DFT results

Ni₃Ir in I4/mmm by DFT (r2SCAN) => nickel 3d occupation number per atom 8.8, normalized first moment of the occupied Ni 3d projected density of states about EF -2.28 eV, iridium 5d occupation number per atom 8.1, normalized first moment of the occupied Ir 5d projected density of states about EF -3.45 eV